Simulation summary

r2SCAN meta-GGA run on Sr3Sm2PuN6 [C2/m] finished: total magnetic moment μ_tot excluding 4f electrons = 2 μB per formula unit, non-4f contribution to the magnetisation = 0.12 T
r2SCAN+rVV10 with HSE06 band edges run on ScAuSn(110)/CdTe(110) interface finished: valence band discontinuity ΔE_v (positive if higher in ScAuSn) = 1.43 eV, conduction band discontinuity ΔE_c (positive if higher in ScAuSn) = 0.30 eV
r2SCAN+rVV10 run on BeGdRbTe3 [Cmcm] finished: energy above the convex hull = 44 meV/atom, atomisation energy per atom = 3.95 eV per atom, density = 5.28 g cm⁻³, SOC-corrected formation energy = -1.190 eV per atom
HSE06 hybrid DFT run on In4Bi [C2/m], (010) surface, 4.7 Å film finished: calculated electronic band gap = 0.00 eV
r2SCAN meta-GGA run on Co13Fe4Y2 [R3m] finished: plasma frequency = 3.64 eV, root-mean-square Fermi velocity = 2.95 ×10⁵ m/s, resistivity–mean free path product (ρλ) = 17.3 ×10⁻¹⁶ Ω m², minimum plasma energy ħω_p = 3.58 eV, maximum plasma frequency = 3.77 eV, resistivity scaling figure of merit ρλ for the best axis = 17.2 ×10⁻¹⁶ Ω m²
AMSET without the carriers' screening of phonons (r2SCAN's bands fitted to HSE06's, with spin-orbit coupling) run on In2AsP [P-4m2] finished: Fröhlich scattering fraction for electrons in the impurity-free crystal at 600 K = 95 %, AMSET n-type PF_best/PF_worst at 600 K and the optimal doping for the best axis = 1.0, AMSET-calculated best-axis power factor (PF) at 600 K, maximized over electron concentration = 8.9 μW/(cm K²), n-type electrical conductivity from AMSET at a carrier density of 10¹⁹ cm⁻³ and T = 600 K = 958 S/cm, AMSET-calculated mobility at 600 K for an electron concentration of 10¹⁹ cm⁻³ = 598 cm2/V·s
r2SCAN+D3(BJ) run on HgLiBr3 [C2/m], -1% (001) biaxial strain finished: d_max from Li to its first coordination shell = 2.728 angstrom, strain along the (001) plane normal = 0.727 %
r2SCAN+rVV10 run on C6H11NO2 [P-1] finished: electron DOS mass m_de = 4.8 m₀, effective density of states in the conduction band at 300 K = 2.7e+20 cm^-3, energy distance from the lowest conduction band to the next = 0.13 eV, m_h* = 7.9 m₀, hole density-of-states effective mass = 11 m₀, valence band effective density of states N_v at 300 K = 9.4e+20 cm^-3
r2SCAN+rVV10 run on Sr4As2Te [Fd-3m] finished: mean Bader charge on strontium atoms = 1.43 e, mean Bader charge on arsenic atoms = -2.09 e, mean Bader charge on tellurium atoms = -1.55 e
HSE06 hybrid DFT run on NiSbAs [P2/m] finished: calculated electronic band gap = 0.00 eV
r2SCAN meta-GGA run on ordered In1.5Al0.5O3 [R3] finished: heat of formation = -2.15 eV per atom
DFT (PBEsol) run on BiRhSe [P213], under 6 GPa pressure finished: volume per atom = 19.7 Å3/atom